1. Ru₄TiSr₁₀O₂₀ (I4/mmm): HSE06 hybrid DFT calculated band gap 0.00 eV
2. NbSn₃S₃Se₅ (P3m1): v2-sregTM density of states within about 0.4 eV of the Fermi level 0.218 states/eV per atom
3. FeK₆S₄ (P6₃mc): r2SCAN+rVV10 energy above hull 26 meV/atom, cohesive energy 3.26 eV/atom, density 2.23 g/cm³
4. Cu₂ScLa₂ (P4/mbm): r2SCAN meta-GGA field gradient Vzz (La) -4.34 ×10²¹ V/m², field gradient's asymmetry (La) 0.12, quadrupole coupling size (La) 21.6 MHz, highest NQR line (La) 4.62 MHz, field gradient Vzz (Sc) -0.19 ×10²¹ V/m², field gradient's asymmetry (Sc) 0.00
5. In6PAs5 (C222): r2SCAN meta-GGA volume 28.0 Å³/atom
6. RhZr₃O (Cmcm): r2SCAN+rVV10 net moment 0.00 μB/atom
7. β-trisilicon tetranitride, germanium-on-silicon substitution adjacent to a phosphorus-on-silicon substitution (GeSi–PSi): HSE06 hybrid DFT binding energy (positive if they attract) (Ge_Si(0) + P_Si(+1) → Ge_Si–P_Si(+1)) 0.06 eV, binding energy (positive if they attract) (Ge_Si(0) + P_Si(-1) → Ge_Si–P_Si(-1)) 0.18 eV
8. MoW₄V (P3̄m1): r2SCAN meta-GGA unscreened plasma energy of free electrons 6.83 eV, least unscreened plasma energy over polarisations 6.44 eV, lowest plasmon 15.91 eV, plasmonic quality −ε1/ε2 at 633 nm 0.03, sunlight absorbed by an opaque piece 37 %, daylight through a 10 nm film 18 %
9. GaIrOs₃Si₃ (R3): r2SCAN+rVV10 shear modulus 104 GPa, Young's modulus 270 GPa
10. GeSi2 (I41/amd), -1% uniaxial strain along [100]: r2SCAN meta-GGA lowest optical phonon at the zone centre (negative if imaginary) 109.0 cm⁻¹, mean lattice thermal conductivity at 300 K 70.33 W/(m K), lattice thermal conductivity across the c axis at 300 K 79.47 W/(m K), mean lattice thermal conductivity at 300 K with a single isotope of each element 82.83 W/(m K)
11. YSc3O6 (R-3): HSE12s mean electron mass 1.22 m_e
12. Cu₃NiSc₂ (R3̄m): r2SCAN meta-GGA interband ε2 (0.5 eV) 76, interband ε2 (0.75 eV) 44, interband ε2 (1 eV) 33, interband ε2 (1.25 eV) 28, interband ε2 (1.5 eV) 26, interband ε2 (2 eV) 15